DFT results

Task: estimate the r2SCAN meta-GGA result for Sr3Ga2Al3 (P63/mmc).
Answer: interband ε2 (0.5 eV) 37, interband ε2 (0.75 eV) 22, interband ε2 (1 eV) 27, interband ε2 (1.25 eV) 27, interband ε2 (1.5 eV) 24 and interband ε2 (2 eV) 23

Q: What does r2SCAN meta-GGA give for intermetallic TaRh2Zn (I4/mmm)?
A: The interband ε2 (3 eV) is 22 and the interband ε2 (5 eV) is 13.

Task: estimate the r2SCAN meta-GGA result for intermetallic NbCo2Ru (P4/mmm).
Answer: interband ε2 (3 eV) 28 and interband ε2 (5 eV) 8.5

Task: estimate the r2SCAN meta-GGA result for BaNiRuAs2 (barium nickel ruthenium arsenide) (I-4m2).
Answer: interband ε2 (3 eV) 9.0 and interband ε2 (5 eV) 7.5

Q: What does r2SCAN meta-GGA give for intermetallic RhPt4 (I4/m)?
A: The interband ε2 (3 eV) is 12 and the interband ε2 (5 eV) is 4.4.

Task: estimate the r2SCAN meta-GGA result for intermetallic La3Pt2Sn4 (C2/m).
Answer: interband ε2 (0.5 eV) 44, interband ε2 (0.75 eV) 33, interband ε2 (1 eV) 26, interband ε2 (1.25 eV) 19, interband ε2 (1.5 eV) 18 and interband ε2 (2 eV) 15

Task: estimate the r2SCAN meta-GGA result for Mg2ZrTi (P4mm).
Answer: interband ε2 (0.5 eV) 38, interband ε2 (0.75 eV) 48, interband ε2 (1 eV) 44, interband ε2 (1.25 eV) 41, interband ε2 (1.5 eV) 38 and interband ε2 (2 eV) 28

Task: estimate the r2SCAN meta-GGA result for intermetallic Zr10In3Bi3 (P-62m).
Answer: interband ε2 (3 eV) 12 and interband ε2 (5 eV) 11

Task: estimate the r2SCAN meta-GGA result for intermetallic CaAu4Ga2Al (R-3m).
Answer: interband ε2 (0.5 eV) 79, interband ε2 (0.75 eV) 74, interband ε2 (1 eV) 51, interband ε2 (1.25 eV) 28, interband ε2 (1.5 eV) 22 and interband ε2 (2 eV) 23

Q: What does r2SCAN meta-GGA give for intermetallic Ca3HfPt4 (P4/mmm)?
A: The interband ε2 (0.5 eV) is 34, the interband ε2 (0.75 eV) is 44, the interband ε2 (1 eV) is 76, the interband ε2 (1.25 eV) is 38, the interband ε2 (1.5 eV) is 21 and the interband ε2 (2 eV) is 12.

Task: estimate the r2SCAN meta-GGA result for intermetallic HfRu3Ga2 (P-3m1).
Answer: interband ε2 (3 eV) 17 and interband ε2 (5 eV) 14

Task: estimate the r2SCAN meta-GGA result for W2As3 (tungsten arsenide) (C2/m).
Answer: interband ε2 (3 eV) 15 and interband ε2 (5 eV) 18

Q: What does r2SCAN meta-GGA give for Ni12As5 (nickel arsenide) (I4/m)?
A: The interband ε2 (3 eV) is 9.9 and the interband ε2 (5 eV) is 6.6.

Task: estimate the r2SCAN meta-GGA result for Sr2PtGeN (P21/m).
Answer: interband ε2 (3 eV) 7.6 and interband ε2 (5 eV) 3.7

Task: estimate the r2SCAN meta-GGA result for intermetallic Mg2InAl (P4/mmm).
Answer: interband ε2 (3 eV) 6.2 and interband ε2 (5 eV) 1.3

Q: What does r2SCAN meta-GGA give for Ra2YbB6O12 (R-3)?
A: The interband ε2 (0.5 eV) is 0.13, the interband ε2 (0.75 eV) is 0.11, the interband ε2 (1 eV) is 0.20, the interband ε2 (1.25 eV) is 0.55, the interband ε2 (1.5 eV) is 1.0 and the interband ε2 (2 eV) is 0.48.

Q: What does r2SCAN meta-GGA give for Pd5InTe (palladium indium telluride) (P4/mmm)?
A: The interband ε2 (0.5 eV) is 75, the interband ε2 (0.75 eV) is 47, the interband ε2 (1 eV) is 40, the interband ε2 (1.25 eV) is 41, the interband ε2 (1.5 eV) is 39 and the interband ε2 (2 eV) is 20.

Task: estimate the r2SCAN meta-GGA result for intermetallic Zr3Ir2AuAl3 (P-62m).
Answer: interband ε2 (3 eV) 15 and interband ε2 (5 eV) 8.9

Task: estimate the r2SCAN meta-GGA result for intermetallic Cu3Au4Ga (Pmma).
Answer: interband ε2 (3 eV) 8.5 and interband ε2 (5 eV) 5.3

Task: estimate the r2SCAN meta-GGA result for intermetallic LaYGa3 (Cmcm).
Answer: interband ε2 (3 eV) 13 and interband ε2 (5 eV) 10

Q: What does r2SCAN meta-GGA give for intermetallic PtAu2Zn (P4mm)?
A: The interband ε2 (3 eV) is 7.8 and the interband ε2 (5 eV) is 5.9.

Task: estimate the r2SCAN+rVV10 result for BaRhSb (barium rhodium antimonide) (P213).
Answer: interband ε2 (0.5 eV) 26, interband ε2 (0.75 eV) 30, interband ε2 (1 eV) 25, interband ε2 (1.25 eV) 21, interband ε2 (1.5 eV) 14 and interband ε2 (2 eV) 18

Q: What does r2SCAN meta-GGA give for dinickel silicide (Ni2Si) (Cmcm)?
A: The interband ε2 (0.5 eV) is 70, the interband ε2 (0.75 eV) is 57, the interband ε2 (1 eV) is 35, the interband ε2 (1.25 eV) is 32, the interband ε2 (1.5 eV) is 25 and the interband ε2 (2 eV) is 17.

Q: What does r2SCAN meta-GGA give for intermetallic CaScZn17 (R3m)?
A: The interband ε2 (3 eV) is 20 and the interband ε2 (5 eV) is 4.4.